the Bethe-Salpeter equation (on r2SCAN's bands) predicts that AgPS3 (C2/m, #12) has a lowest singlet exciton binding energy from the Bethe–Salpeter equation of 0.360 eV, an E(first bright exciton) − E(S_1) of 137 meV, an offset above S_1 of the lowest singlet exciton that is not optically dark of 110 meV, a first bright exciton's total oscillator strength of 0.30 per nm³, a lowest bright exciton oscillator strength for optimally polarised light of 0.9 per nm³ and a ΔE_ST of 73.3 meV.

the Bethe-Salpeter equation (on r2SCAN's bands) gives Sr2SiS3F2 (Pnma, #62) (gap: HSE06) a lowest singlet exciton binding energy from the Bethe–Salpeter equation of 1.004 eV, an E(first bright exciton) − E(S_1) of 428 meV, an offset above S_1 of the lowest singlet exciton that is not optically dark of 85 meV, a first bright exciton's total oscillator strength of 0.54 per nm³, a lowest bright exciton oscillator strength for optimally polarised light of 1.6 per nm³ and a ΔE_ST of 187.2 meV.

the Bethe-Salpeter equation (on r2SCAN's bands) gives LiGeTaO5 (Cc, #9) (gap: HSE06) a lowest singlet exciton binding energy from the Bethe–Salpeter equation of 1.009 eV, an E(first bright exciton) − E(S_1) of 327 meV, a first bright exciton's total oscillator strength of 0.67 per nm³, a lowest bright exciton oscillator strength for optimally polarised light of 2.0 per nm³ and a ΔE_ST of 221.0 meV.

the Bethe-Salpeter equation (on r2SCAN's bands) gives CuGaBr2Cl2 (C2) a lowest singlet exciton binding energy from the Bethe–Salpeter equation of 0.624 eV, an E(first bright exciton) − E(S_1) of 0.000 meV, a first bright exciton's total oscillator strength of 0.16 per nm³ and a ΔE_ST of 94.8 meV.